First-principles data

Calculations on Ba2Zn2SbAsF2 in P4mm, #99 with r²SCAN yield an elastic constant C11 of 105 GPa, an elastic constant C12 of 22.7 GPa, an elastic constant C13 of 35.8 GPa, an elastic constant C33 of 65.2 GPa, an elastic constant C44 of 24.3 GPa and an elastic constant C66 of 21.5 GPa.
With r²SCAN, we obtain for Ni2Cu3Zn2 in P-1, #2 an elastic constant C44 of 78.5 GPa, an elastic constant C55 of 53.6 GPa, an elastic constant C66 of 67.4 GPa, an elastic constant C14 of 10.6 GPa, an elastic constant C15 of -27.8 GPa and an elastic constant C16 of 15.8 GPa.
Calculations on Cr3PdP4 in Pm, #6 with r²SCAN yield an elastic constant C44 of 60.0 GPa, an elastic constant C55 of 87.9 GPa, an elastic constant C66 of 82.0 GPa, an elastic constant C15 of -4.7 GPa, an elastic constant C25 of 5.1 GPa and an elastic constant C35 of -0.9 GPa.
Calculations on GdCl3·6H2O in P2/c, #13 with r2SCAN+rVV10 yield an elastic constant C46 of 0.8 GPa.
With r²SCAN, we obtain for Fe2Se3S in Pm, #6 an elastic constant C46 of -0.9 GPa.
With r2SCAN+rVV10, we obtain for C8H10F3N3O3 in P-1, #2 an elastic constant C11 of 17.0 GPa, an elastic constant C12 of 13.3 GPa, an elastic constant C13 of 12.0 GPa, an elastic constant C22 of 20.9 GPa, an elastic constant C23 of 11.3 GPa and an elastic constant C33 of 20.5 GPa.
With r2SCAN+rVV10, we obtain for Na3GaAs2 in Ibam, #72 an elastic constant C44 of 11.9 GPa, an elastic constant C55 of 21.4 GPa and an elastic constant C66 of 21.2 GPa.
With r2SCAN+U, we obtain for CoSc2SnO6 in R3 an elastic constant C11 of 301 GPa, an elastic constant C12 of 159 GPa, an elastic constant C13 of 117 GPa, an elastic constant C33 of 251 GPa, an elastic constant C44 of 69.7 GPa and an elastic constant C14 of 8.9 GPa.
Calculations on TiMnGe in P-62m with r²SCAN yield an elastic constant C11 of 211 GPa, an elastic constant C12 of 52.1 GPa, an elastic constant C13 of 83.0 GPa, an elastic constant C33 of 171 GPa and an elastic constant C44 of 94.0 GPa.
With r²SCAN, we obtain for La3Mg2Sn in Cmmm, #65 an elastic constant C11 of 83.2 GPa, an elastic constant C12 of 3.5 GPa, an elastic constant C13 of 34.0 GPa, an elastic constant C22 of 68.3 GPa, an elastic constant C23 of 40.9 GPa and an elastic constant C33 of 54.0 GPa.
With r²SCAN, we obtain for ZrTi2Ni2Pd2As4 in Pm an elastic constant C46 of -1.3 GPa.
With r²SCAN, we obtain for SrZn2N2 in C2/m, #12 an elastic constant C46 of 4.1 GPa.
With r2SCAN+rVV10, we obtain for Dy(OH)2Cl in P2_1/m, #11 an elastic constant C44 of 42.2 GPa, an elastic constant C55 of 12.6 GPa, an elastic constant C66 of 59.6 GPa, an elastic constant C15 of -17.7 GPa, an elastic constant C25 of 9.6 GPa and an elastic constant C35 of -10.8 GPa.
Calculations on LaYNi4Ga2 in P-6m2, #187 with r²SCAN yield an elastic constant C11 of 189 GPa, an elastic constant C12 of 83.0 GPa, an elastic constant C13 of 55.7 GPa, an elastic constant C33 of 117 GPa and an elastic constant C44 of 22.4 GPa.
Calculations on Ba6AsP2N in P2_1/c, #14 with r2SCAN+rVV10 yield an elastic constant C44 of 16.2 GPa, an elastic constant C55 of 8.3 GPa, an elastic constant C66 of 13.3 GPa, an elastic constant C15 of 1.1 GPa, an elastic constant C25 of 5.2 GPa and an elastic constant C35 of -5.6 GPa.
With r2SCAN+rVV10, we obtain for C9H9FN2O in P-1, #2 an elastic constant C24 of 20.6 GPa, an elastic constant C25 of 4.2 GPa, an elastic constant C26 of 4.6 GPa, an elastic constant C34 of 1.7 GPa, an elastic constant C35 of 1.0 GPa and an elastic constant C36 of 2.2 GPa.